Calculated properties

RbNaHgF₆ in P312 was studied in r2SCAN meta-GGA, where its energy above the convex hull equals 25 meV atom⁻¹, its crystal binding energy relative to isolated atoms equals 2.79 eV/atom, its mass per unit volume equals 4.02 g/cc and its formation energy E_f calculated with spin–orbit coupling (SOC) equals -1.960 eV/atom. Within r2SCAN+U, BaSrCu₃CmO₇ in Pmm2 (remark: Two compounds that might be among its lowest competing phases, Ba8Sr2Cu15Cm5O35 (structure by analogy, space group Pmm2, with 65 atoms in its primitive cell) and Ba5Sr2Cu5Cm8O25 (structure by analogy, space group Pbam, with 90 atoms in its primitive cell), went uncalculated, so the energy above the hull may be too low) is found to have an energy above the convex hull of 37 meV atom⁻¹. CaInF₅ in Immm was studied in r2SCAN meta-GGA, where its energy above the convex hull equals 65 meV atom⁻¹, its crystal binding energy relative to isolated atoms equals 4.63 eV/atom and its mass per unit volume equals 3.55 g/cc. C₁₆H₂₂Br₆F₂N₂Sn in P1̄ was studied in r2SCAN+rVV10, where its energy above the convex hull equals 133 meV atom⁻¹, its crystal binding energy relative to isolated atoms equals 4.36 eV/atom, its mass per unit volume equals 2.45 g/cc and its formation energy E_f calculated with spin–orbit coupling (SOC) equals -0.313 eV/atom.